compound, space group, case, method, remark, formation energy [eV]
trigonal ScAlN₂, "P3m1, trigonal", "neutral Sc vacancy (VSc), 36-atom simulation cell, with respect to the elemental phases", PET-OMat-S (machine-learned potential), -, 9.72
Zr2HfTiO8, Immm, "neutral Hf-on-Zr antisite, 36-atom cell, from the pure elements", MACE-MPA-0 (machine-learned potential), -, -0.74
orthorhombic Si₄C₃Ge, "Amm2, orthorhombic", "neutral Ge-on-C antisite defect (GeC) (site 2 of 2), 32-atom simulation cell, with respect to the elemental phases", GGA-PBEsol, -, 1.20
monoclinic SnSi₃Ge₄, "Pm, monoclinic", "neutral Ge vacancy (VGe) (next to 3 Ge and 1 Si), 32-atom simulation cell, with respect to the elemental phases", DFT-LDA, doubtful: it includes the strain energy of another functional's geometry, 1.34
MgZn, P63/mmc, "neutral Mg vacancy (6-fold site), 36-atom cell, Zn-rich", MACE-MPA-0 (machine-learned potential), -, 0.24
tetragonal CdBeSiSe₄, "I4̄, tetragonal", "neutral Cd vacancy (VCd), under cadmium-rich conditions", r²SCAN+rVV10, -, 2.18
IrCu2, P-3m1, "neutral Ir vacancy, under -1.5% of biaxial strain in the (0001) plane ({111} on the underlying cubic axes), 27-atom cell, Cu-rich", GGA-PBE, -, 1.57
tetragonal Sc₃Y₂N₅, "I4/mmm, tetragonal", "neutral N vacancy (VN) (next to 1 Sc and 5 Y), 50-atom simulation cell, with respect to the elemental phases", GGA-PBE, -, 2.97
orthorhombic YCu₂, "Imma, orthorhombic", "neutral Cu vacancy (VCu), 24-atom simulation cell, Y-rich chemical potentials", MACE-MPA-0 (machine-learned potential), -, 0.62
rock-salt ZnO, "Fm3̄m, cubic", "neutral O vacancy (VO), 32-atom simulation cell, Zn-rich chemical potentials", PBE+D4, doubtful: it includes the strain energy of another functional's geometry, 1.41
tetragonal FePt₂Hg, "P4/mmm, tetragonal", "neutral Pt vacancy (VPt), 32-atom simulation cell, with respect to the elemental phases", MACE-MPA-0 (machine-learned potential), -, 1.30
trigonal In₄TeSeS₂, "P3m1, trigonal", "neutral In vacancy (VIn) (site 1 of 4), 32-atom simulation cell, with respect to the elemental phases", PBE+D3(BJ), -, 1.28
rhombohedral HgCdSeTe, "R3m, rhombohedral", "neutral Hg vacancy (VHg), 28-atom simulation cell, with respect to the elemental phases", DFT-LDA, doubtful: it includes the strain energy of another functional's geometry, 2.91
tetragonal SnGeSi₆, "P4̄2m, tetragonal", "neutral Ge vacancy (VGe), 32-atom simulation cell, with respect to the elemental phases", DFT-LDA, doubtful: it includes the strain energy of another functional's geometry, 3.12
monoclinic Nb₃MoS₄Se₄, "Pm, monoclinic", "neutral Se vacancy (VSe) (site 1 of 4), 24-atom simulation cell, with respect to the elemental phases", DFT-LDA, doubtful: it includes the strain energy of another functional's geometry, 2.83
tetragonal NaLaBe₄N₄, "I422, tetragonal", "neutral N vacancy (VN), under nitrogen-rich conditions", r2SCAN meta-GGA, -, 4.75